Calculated properties

When Ag7Zn3 [C2/m] is calculated with r2SCAN meta-GGA, the DOS(EF) is 0.27 per eV per atom.